crystal, space group, theory, remark, result
KNaLiP, P21/m, LAK, -, volume of the conventional unit cell 192.3 Å³; number of formula units Z 2; volume per atom 24.04 Å³
ScIn2GaO6, P-6m2, PET-OMat-S (machine-learned potential), -, unit cell volume 126.3 Å³; number of formula units Z 1
TiSiC2, P63mc, GGA-PBE, -, volume of the unit cell (8 atoms) 94.46 Å³
KAl(CO3)2, R-3, r2SCAN+rVV10, -, "unit cell volume (hexagonal axes, 30 atoms) 335.1 Å³"
Ti2AlC MAX phase, P63/mmc, SevenNet-0 (machine-learned potential), -, unit-cell volume 111.7 Å³; number of atoms in the cell 8
Rb3As, Fm-3m, PBEsol0, -, unit cell volume (Z = 4) 582.1 Å³
ordered Hf0.5Ti0.5SiO4, Imm2, GGA-PBEsol, -, volume of the conventional unit cell (24 atoms) 231.3 Å³
silicon-I, -, GGA-PBEsol, -, conventional cell volume 161.0 Å³; number of atoms in the cell 8
Na2Re2AsP, P4mm, PW91, -, conventional cell volume 114.0 Å³; number of formula units Z 1
cesium molybdate, Fddd, GGA-PBE, -, unit cell volume 1459 Å³; number of atoms in the cell 56; volume per atom 26.06 Å³
anatase-type iridium oxide, -, r2SCAN+rVV10, -, unit cell volume (12 atoms) 145.9 Å³
zirconia, Pbca, rigid-ion Morse (force field), -, unit-cell volume (24 atoms) 320.0 Å³
Cu8Si, F-43m, r²SCAN, -, unit cell volume (Z = 28) 2926 Å³; volume per atom 11.61 Å³
Fe5B2Sn, I4/mcm, r²SCAN, doubtful, conventional cell volume (Z = 4) 372.2 Å³
SrSnS3, R3m, GGA-PBEsol, -, unit cell volume (hexagonal axes) 350.6 Å³; number of atoms in the cell 15
Sr2CrRuO6, I4/m, r²SCAN, -, volume of the unit cell 234.2 Å³; number of formula units Z 2
BaHfN2, P4/nmm, r²SCAN, -, conventional cell volume (8 atoms) 143.4 Å³; volume per atom 17.92 Å³
CoC2N2S2, C2/m, SCAN+rVV10, -, cell volume V (Z = 2) 224.7 Å³
AgGaSTe, Aem2, GGA-PBE, -, volume of the unit cell 873.0 Å³; number of formula units Z 8
rubidium hexafluorostannate, Fm-3m, PBEsol+D3, -, unit cell volume 643.7 Å³; number of formula units Z 4
ordered Sn0.5Ge0.25Si0.25O2, C2, RPBE, -, unit cell volume (24 atoms) 413.9 Å³; volume per atom 17.24 Å³
HfMo2N3, P-6m2, PET-MAD-S 1.6 (machine-learned potential), -, unit-cell volume 127.6 Å³; number of formula units Z 2; volume per atom 10.64 Å³
Ca2Nb3W3O18, P-3m1, r²SCAN, -, unit cell volume (26 atoms) 348.4 Å³
K2NiF4-type K2MgF4, -, r2SCAN+rVV10, -, volume of the unit cell 202.3 Å³; number of formula units Z 2; volume per atom 14.45 Å³